DFT results

At the r²SCAN level, NpPt15Al4 (space group P4/mmm) shows a cell volume (Z = 1) of 306.8 Å³ and a volume per atom of 15.34 Å³.
At the r²SCAN level, La3Cu3Sb4 (space group I-43d) shows a cell volume (40 atoms) of 966.8 Å³ and a volume per atom of 24.17 Å³.
At the r²SCAN level, In4SnC2S (space group P-6m2) shows a cell volume of 147.9 Å³ and a number of formula units Z of 1.
According to r²SCAN0, MnPS3 (space group C2/m) has a cell volume of 435.2 Å³ and a number of formula units Z of 4.
At the rVV10 level, Ti2TaSn (space group Fm-3m) shows a cell volume of 288.4 Å³ and a number of formula units Z of 4.
At the PBE+U level, MgMn5O7F (space group R3m) shows a cell volume (hexagonal axes, Z = 3) of 499.8 Å³.
At the MS-B86bl level, Hf2NbGa (space group P4/mmm) shows a cell volume of 75.53 Å³ and a number of atoms in the cell of 4.
According to r²SCAN, Y3C2 (space group R-3m) has a cell volume (hexagonal axes, 15 atoms) of 322.5 Å³.
At the SevenNet-l3i5 (machine-learned potential) level, PdAu2In4 (space group R-3m) shows a cell volume (hexagonal axes) of 490.1 Å³ and a number of atoms in the cell of 21.
At the r²SCANh level, Li2Sn2TeSe2 (space group R-3m) shows a cell volume (hexagonal axes) of 526.9 Å³, a number of formula units Z of 3 and a volume per atom of 25.09 Å³.
According to PET-OMAD-S (machine-learned potential), VWN2 (space group P-6m2) has a cell volume of 111.4 Å³ and a number of formula units Z of 3.
At the GGA-PBEsol level, CuAgIn2S4 (space group I-4) shows a cell volume (Z = 2) of 355.8 Å³.
At the HSE06 level, Er2Sn2O7 (space group Fd-3m) shows a cell volume of 1099 Å³ and a number of atoms in the cell of 88.
According to rVV10, Ti4S5Te3 (space group P3m1) has a cell volume of 275.4 Å³ and a number of formula units Z of 1.
At the GGA-PBEsol level, La2Ga4Si4ON (space group P4/mmm) shows a cell volume of 217.6 Å³ and a number of formula units Z of 1.
According to GGA-PBEsol, CsLiCl2 (space group P4/nmm) has a cell volume of 219.4 Å³ and a number of formula units Z of 2.
According to LDA, SnHfSi2O8 (space group C2/m) has a cell volume (24 atoms) of 235.5 Å³.
According to HSE06, Zr3NbO8 (space group P-43m) has a cell volume of 131.1 Å³, a number of atoms in the cell of 12 and a volume per atom of 10.93 Å³.
According to r²SCAN, CaCdSi (space group P4/nmm) has a cell volume of 139.1 Å³ and a number of formula units Z of 2.
According to r²SCAN, RbYO2 (space group P63/mmc) has a cell volume of 136.3 Å³, a number of formula units Z of 2 and a volume per atom of 17.04 Å³.
According to r²SCAN+rVV10, HfS2 (space group P63mc) has a cell volume of 135.1 Å³, a number of atoms in the cell of 6 and a volume per atom of 22.52 Å³.
According to r²SCAN+rVV10, YRhBi2 (space group I4/mmm) has a cell volume of 392.0 Å³ and a number of formula units Z of 4.
At the r²SCAN level, CsTlRuF6 (space group Imm2) shows a cell volume (36 atoms) of 762.5 Å³.
According to OFR2, TaWAu8 (space group Cmmm) has a cell volume (Z = 2) of 338.3 Å³ and a volume per atom of 16.92 Å³.
At the PET-OMat-S+D3(BJ) (machine-learned potential) level, KLiMgTe2 (space group Cm) shows a cell volume of 302.1 Å³ and a number of atoms in the cell of 10.
According to r²SCAN, Li2EuAlO4 (space group I-42m) has a cell volume of 167.5 Å³, a number of atoms in the cell of 16 and a volume per atom of 10.47 Å³.
At the GGA-PBEsol level, Al4PN3 (space group P-43m) shows a cell volume of 101.0 Å³, a number of formula units Z of 1 and a volume per atom of 12.62 Å³.
At the r²SCAN level, NaCdAs (space group P4/nmm) shows a cell volume (Z = 2) of 141.5 Å³ and a volume per atom of 23.58 Å³.
According to GGA-PBE, Ba3Gd2Sc2O9 (space group R32) has a cell volume (hexagonal axes) of 773.8 Å³ and a number of formula units Z of 3.
At the GGA-PBEsol level, Cd3PbSe2Te2 (space group Fmm2) shows a cell volume (Z = 4) of 1063 Å³.
At the r²SCAN level, SnVO4 (space group I41md) shows a cell volume of 263.0 Å³ and a number of atoms in the cell of 24.
According to r²SCAN, Sc2AlBN4 (space group Pm) has a cell volume of 80.26 Å³ and a number of atoms in the cell of 8.